First-principles data

formula  symmetry  theory  remark  result
rhombohedral Bi2Te3  R-3m  RPBE  it relaxed far from the starting structure  cell volume (hexagonal axes, 15 atoms) 683.4 Å³; volume per atom 45.56 Å³
orthorhombic LiCaSi2  Pnma, #62  PBE  -  unit-cell volume 321.3 Å³; number of atoms in the cell 16; volume per atom 20.08 Å³
baddeleyite titania  -  LDA  -  conventional cell volume 111.1 Å³; number of formula units Z 4
CaGe3Se4  P1  B3LYP  -  cell volume V 217.5 Å³; number of atoms in the cell 8
KC  I41/acd  PBEsol+D3(BJ)  -  cell volume 773.1 Å³; number of formula units Z 16
orthorhombic C3H5F5NNb  Pna21, #33  PET-MAD-S 1.6+D3(BJ) (machine-learned potential)  -  cell volume V (Z = 4) 775.3 Å³
Zr8Pb5C6  P2/m  r2SCAN  -  unit-cell volume 364.6 Å³; number of formula units Z 1; volume per atom 19.19 Å³
orthorhombic Y3AgS  Pnma, #62  r2SCAN  -  volume of the conventional unit cell (Z = 4) 515.2 Å³; volume per atom 25.76 Å³
rhombohedral Cu5Ge  R32, #155  SevenNet-0 (machine-learned potential)  -  unit cell volume (hexagonal axes, 18 atoms) 223.5 Å³
rhombohedral Sb2TeBr  R-3m, #166  HSEsol  -  unit cell volume (hexagonal axes) 776.9 Å³; number of formula units Z 6
tetragonal VZn3Cu2  P4/mmm, #123  MS-PBEl  -  unit cell volume 76.87 Å³; number of formula units Z 1; volume per atom 12.81 Å³
hexagonal KSnP  P63mc, #186  r2SCAN  -  conventional cell volume (6 atoms) 177.5 Å³
tetragonal CaFeF4  I4/mcm, #140  CHGNet 0.3.0 (machine-learned potential)  -  unit cell volume (Z = 4) 322.4 Å³
tetragonal KMg4Sb3  P4/mmm, #123  MACE-MPA-0 (machine-learned potential)  -  volume of the conventional unit cell 248.2 Å³; number of atoms in the cell 8
monoclinic AgZnInS3  Cm, #8  HISS+SOC  -  conventional cell volume (12 atoms) 272.3 Å³
CaAgCu2Ni2  Imm2  r2SCAN  -  unit cell volume 171.7 Å³; number of formula units Z 2; volume per atom 14.31 Å³
cubic MgIrNiGa  F-43m, #216  r²SCAN-L  -  cell volume 217.6 Å³; number of formula units Z 4; volume per atom 13.60 Å³
PrNi5  P6/mmm  MACE-MPA-0 (machine-learned potential)  -  conventional cell volume 85.49 Å³; number of atoms in the cell 6
orthorhombic MgSnO  Pmma, #51  r²SCAN+rVV10  -  cell volume V 1282 Å³; number of atoms in the cell 72; volume per atom 17.80 Å³
CoPd  R-3m  PBE  -  unit cell volume (hexagonal axes) 80.20 Å³; number of formula units Z 3; volume per atom 13.37 Å³
monoclinic CuCr2O5  C2/c, #15  r²SCAN+U  -  volume of the unit cell (Z = 4) 316.8 Å³
tetragonal Ca2Cd4Zn3Ga  P-4m2, #115  PBEsol  -  volume of the unit cell 214.9 Å³; number of formula units Z 1
hexagonal BaHgPbSe3  P-6, #174  PBE  -  volume of the unit cell 257.3 Å³; number of atoms in the cell 6
stannite Ag2CdGeSe4  I-42m  r2SCAN  -  volume of the conventional unit cell (Z = 2) 423.2 Å³